Calculations on GaAl2P2As in Imm2 with PET-MAD-S 1.6 (machine-learned potential) yield a cell volume V of 254.9 Å³ and a number of formula units Z of 2.
With r2SCAN meta-GGA, we obtain for tetragonal SnSiO₄ in No. 88 a unit cell volume of 233.8 Å³ and a number of formula units Z of 4.